crystal, space group, system, method, remark, result
akimotoite (magnesium metasilicate), "R-3, rhombohedral", "F on the O site, in the growth that favours it most", r2SCAN with HSE06 band edges, -, "formation energy (charge +1, Fermi level at VBM) -3.17 eV; formation energy (charge 0, Fermi level at VBM) 4.15 eV; formation energy (charge -1, Fermi level at VBM) 10.57 eV"
NaCuZrS3, "Cmcm, orthorhombic", "Mg on the Cu site, in the growth that favours it most", r2SCAN with HSE06 band edges, further charges may be stable, "formation energy (charge +1, Fermi level at VBM) 0.16 eV; formation energy (charge 0, Fermi level at VBM) 1.47 eV"
La3InO6, "Cmc21, orthorhombic", "Ni on the In site, in the growth that favours it most", r2SCAN with HSE06 band edges, -, "formation energy (charge +3, Fermi level at VBM) -1.27 eV; formation energy (charge +2, Fermi level at VBM) -1.29 eV; formation energy (charge +1, Fermi level at VBM) -0.67 eV; formation energy (charge -1, Fermi level at VBM) 3.02 eV; formation energy (charge -2, Fermi level at VBM) 6.38 eV; formation energy (charge -3, Fermi level at VBM) 10.61 eV"
CaSeO4, I41/a, "F on O's site, in equilibrium with the phases into which the crystal would decompose", r2SCAN with HSE06 band edges, -, "formation energy (charge +1, Fermi level at VBM) -0.92 eV; formation energy (charge 0, Fermi level at VBM) 1.17 eV; formation energy (charge -1, Fermi level at VBM) 4.33 eV"
fluoborite (Mg3(BO3)F3), -, "Cl on the O site, in the growth that favours it most", r2SCAN with HSE06 band edges, -, "formation energy (charge +1, Fermi level at VBM) -1.27 eV; formation energy (charge 0, Fermi level at VBM) 4.38 eV; formation energy (charge -1, Fermi level at VBM) 9.63 eV"
Mg2Pt3O8, C2/m, "Li on Mg's site, in equilibrium with the phases into which the crystal would decompose", r2SCAN with HSE06 band edges, further charges may be stable, "formation energy (charge 0, Fermi level at VBM) 1.00 eV; formation energy (charge -1, Fermi level at VBM) 1.62 eV"
ScIn(BO3)2, R-3, "V on Sc's site, in the growth that favours it most", r2SCAN with HSE06 band edges, further charges may be stable, "formation energy (charge +2, Fermi level at VBM) -3.20 eV; formation energy (charge +1, Fermi level at VBM) -2.02 eV; formation energy (charge 0, Fermi level at VBM) 0.16 eV; formation energy (charge -1, Fermi level at VBM) 4.57 eV"
BaY2Te4, "Pnma, orthorhombic", "H at an interstitial site, in the growth that favours it most", r2SCAN+rVV10 with HSE06 band edges, -, "formation energy (charge +1, Fermi level at VBM) 1.21 eV; formation energy (charge -1, Fermi level at VBM) 2.61 eV"
DyPSe3S, P-1, "interstitial Dy, in the growth that favours it most", r2SCAN+rVV10 with HSE06 band edges, further charges may be stable, "formation energy (charge +3, Fermi level at VBM) 0.21 eV; formation energy (charge +2, Fermi level at VBM) 0.86 eV; formation energy (charge +1, Fermi level at VBM) 1.46 eV; formation energy (charge 0, Fermi level at VBM) 3.26 eV"
CuGa3As2Te2, "P-4m2, tetragonal", "Mg on the Ga site, site 2f at 0.5 0.5 0.27, in the growth that favours it most", r2SCAN+rVV10 with HSE06 band edges, -, "formation energy (charge 0, Fermi level at VBM) 0.80 eV; formation energy (charge -1, Fermi level at VBM) 0.83 eV"
beta-Mg2P2O7, C2/m, "O vacancy, site 2c at 0 0 0.5, in the growth that favours it most", r2SCAN with HSE06 band edges, further charges may be stable, "formation energy (charge +2, Fermi level at VBM) -4.82 eV; formation energy (charge 0, Fermi level at VBM) 0.69 eV"
hafnium trisulfide, "P21/m, monoclinic", "As on the S site, site 2e at 0.03 0.25 0.83, in the growth that favours it most", r2SCAN+rVV10 with HSE06 band edges, -, "formation energy (charge +3, Fermi level at VBM) 0.19 eV; formation energy (charge +2, Fermi level at VBM) 0.40 eV; formation energy (charge +1, Fermi level at VBM) 0.87 eV; formation energy (charge 0, Fermi level at VBM) 1.90 eV; formation energy (charge -1, Fermi level at VBM) 3.22 eV"
luzonite-type In3GaAs4, P-43m, "Mg on Ga's site, in the growth that favours it most", r2SCAN+rVV10 with HSE06 band edges, -, "formation energy (charge 0, Fermi level at VBM) 0.66 eV; formation energy (charge -1, Fermi level at VBM) 0.69 eV"
ordered In0.5Al0.5P, "I-42d, tetragonal", "P vacancy, in the growth that favours it most", r2SCAN with HSE06 band edges, further charges may be stable, "formation energy (charge -3, Fermi level at VBM) 9.36 eV"
Sc6TeO12, R-3, "Sc on Te's site, in the growth that favours it most", r2SCAN with HSE06 band edges, -, "formation energy (charge 0, Fermi level at VBM) 5.63 eV; formation energy (charge -2, Fermi level at VBM) 8.29 eV; formation energy (charge -3, Fermi level at VBM) 9.78 eV"
LaBi3Te6, "P21/m, monoclinic", "Bi vacancy, site 2e at 0.6 0.25 0.15, in the growth that favours it most", r2SCAN+rVV10 with HSE06 band edges, -, "formation energy (charge +1, Fermi level at VBM) 1.40 eV; formation energy (charge -1, Fermi level at VBM) 1.74 eV; formation energy (charge -2, Fermi level at VBM) 2.40 eV; formation energy (charge -3, Fermi level at VBM) 2.56 eV"
Ag3BiO3, "I41, tetragonal", "O vacancy, site 8b at 0.04 0.91 0.66, in equilibrium with the phases into which the crystal would decompose", r2SCAN with HSE06 band edges, further charges may be stable, "formation energy (charge +2, Fermi level at VBM) -0.14 eV; formation energy (charge +1, Fermi level at VBM) 0.88 eV; formation energy (charge 0, Fermi level at VBM) 1.94 eV; formation energy (charge -1, Fermi level at VBM) 4.39 eV; formation energy (charge -2, Fermi level at VBM) 6.14 eV"
ZnBeGe2N4, I-4, "Zn vacancy, in equilibrium with the phases into which the crystal would decompose", r2SCAN with HSE06 band edges, -, "formation energy (charge +2, Fermi level at VBM) 4.53 eV; formation energy (charge -1, Fermi level at VBM) 6.42 eV; formation energy (charge -2, Fermi level at VBM) 8.18 eV"
ordered CuInTe1.5S0.5, "C2, monoclinic", "S vacancy, in the growth that favours it most", r2SCAN+rVV10 with HSE06 band edges, -, "formation energy (charge 0, Fermi level at VBM) 1.32 eV; formation energy (charge -1, Fermi level at VBM) 2.31 eV; formation energy (charge -2, Fermi level at VBM) 3.37 eV"
ScOCl, Pmmn, "Zr on Sc's site, in the growth that favours it most", r2SCAN+rVV10 with HSE06 band edges, -, "formation energy (charge +1, Fermi level at VBM) -3.97 eV; formation energy (charge 0, Fermi level at VBM) 0.84 eV; formation energy (charge -1, Fermi level at VBM) 6.21 eV; formation energy (charge -2, Fermi level at VBM) 12.00 eV; formation energy (charge -3, Fermi level at VBM) 18.14 eV"
monoclinic LaTaO4, P21/c, "La vacancy, in the growth that favours it most", r2SCAN with HSE06 band edges, -, "formation energy (charge +2, Fermi level at VBM) 1.99 eV; formation energy (charge 0, Fermi level at VBM) 5.66 eV; formation energy (charge -1, Fermi level at VBM) 7.13 eV; formation energy (charge -2, Fermi level at VBM) 8.29 eV; formation energy (charge -3, Fermi level at VBM) 9.49 eV"
AcSF, P4/nmm, "S vacancy, in the growth that favours it most", r2SCAN with HSE06 band edges, further charges may be stable, "formation energy (charge +2, Fermi level at VBM) -4.71 eV; formation energy (charge +1, Fermi level at VBM) -2.25 eV"
chalcopyrite silver thiogallate, "I-42d, tetragonal", "Ag-on-Ga antisite defect, in the growth that favours it most", r2SCAN with HSE06 band edges, -, "formation energy (charge -2, Fermi level at VBM) 3.47 eV"
KTP-type KSnO(PO4), -, "Sn self-interstitial, in the growth that favours it most", r2SCAN with HSE06 band edges, further charges may be stable, "formation energy (charge +4, Fermi level at VBM) -4.97 eV; formation energy (charge +3, Fermi level at VBM) -5.04 eV; formation energy (charge +2, Fermi level at VBM) -4.70 eV"